| Formula | Space group | Case | Functional | Result |
|---|---|---|---|---|
| LaAgBiO | P4/nmm | - | DFT (r2SCAN) | interband ε2 (3 eV) 19; interband ε2 (5 eV) 6.6 |
| Ca6NiAs2 (10-10) surface | P-62m, No. 189 | film thickness 20.4 Å | DFT (PBEsol) | density of states within about 0.2 eV of the Fermi level 0.547 states/eV per atom |